Simulation summary

Compound & Space group & Theory & Result \\
\hline
MgHf5Pd6 & Immm & r²SCAN & field gradient Vzz (Mg) -0.44 ×10²¹ V/m²; field gradient's asymmetry (Mg) 0.57; quadrupole coupling size (Mg) 2.13 MHz; highest NQR line (Mg) 0.605 MHz \\
Ag3FePd3O8 & C2/m, #12 & r²SCAN+U & field gradient Vzz (Fe) -5.59 ×10²¹ V/m²; field gradient's asymmetry (Fe) 0.63 \\
V4ZnAl & P4/mmm, #123 & r²SCAN & field gradient Vzz (Zn) -3.57 ×10²¹ V/m²; field gradient's asymmetry (Zn) 0.00; quadrupole coupling size (Zn) 10.5 MHz; highest NQR line (Zn) 3.16 MHz; field gradient Vzz (Al) -1.50 ×10²¹ V/m²; field gradient's asymmetry (Al) 0.00 \\
TlAuPuTe3 & Cmcm & r²SCAN+rVV10 & field gradient Vzz (Tl) -3.10 ×10²¹ V/m²; field gradient's asymmetry (Tl) 0.30 \\
Ag2GaSe3 & Cc, #9 & r²SCAN+rVV10 & field gradient Vzz (Ga) -2.43 ×10²¹ V/m²; field gradient's asymmetry (Ga) 0.82; quadrupole coupling size (Ga) 10.0 MHz; highest NQR line (Ga) 5.56 MHz \\
LaYCo4B4 & P4/mmm, #123 & r²SCAN & field gradient Vzz (La) -24.6 ×10²¹ V/m²; field gradient's asymmetry (La) 0.00; quadrupole coupling size (La) 122 MHz; highest NQR line (La) 26.2 MHz; field gradient Vzz (Y) -9.85 ×10²¹ V/m²; field gradient's asymmetry (Y) 0.00 \\
ZrTi2Au & P4_2/mmc, #131 & r²SCAN & field gradient Vzz (Zr) 18.0 ×10²¹ V/m²; field gradient's asymmetry (Zr) 0.00; quadrupole coupling size (Zr) 76.6 MHz; highest NQR line (Zr) 23.0 MHz; field gradient Vzz (Ti) 1.43 ×10²¹ V/m²; field gradient's asymmetry (Ti) 0.48 \\
C7H5Cl2O2Re & P2_1/m, #11 & r²SCAN+rVV10 & field gradient Vzz (Re) 18.8 ×10²¹ V/m²; field gradient's asymmetry (Re) 0.36; quadrupole coupling size (Re) 884 MHz; highest NQR line (Re) 259 MHz; field gradient Vzz (O) -0.89 ×10²¹ V/m²; field gradient's asymmetry (O) 0.91 \\
Ir5BeGa4 & P4/mmm & r²SCAN & field gradient Vzz (Be) 0.04 ×10²¹ V/m² \\
K2HfBr2Cl4 & C2/m & r²SCAN+rVV10 & field gradient Vzz (K) 0.32 ×10²¹ V/m²; field gradient's asymmetry (K) 0.83; quadrupole coupling size (K) 0.467 MHz; highest NQR line (K) 0.259 MHz; field gradient Vzz (Hf) 9.77 ×10²¹ V/m²; field gradient's asymmetry (Hf) 0.19 \\
SnTeSe4 & P2/m, #10 & r²SCAN+rVV10 & field gradient Vzz (Sn) 0.35 ×10²¹ V/m²; field gradient's asymmetry (Sn) 0.93; field gradient Vzz (Te) 2.24 ×10²¹ V/m²; field gradient's asymmetry (Te) 0.70 \\
SrCuScTe2S & Cmcm & r²SCAN & field gradient Vzz (Te) 8.97 ×10²¹ V/m²; field gradient's asymmetry (Te) 0.01; field gradient Vzz (S) 3.91 ×10²¹ V/m²; field gradient's asymmetry (S) 0.05; quadrupole coupling size (S) 6.55 MHz; highest NQR line (S) 3.28 MHz \\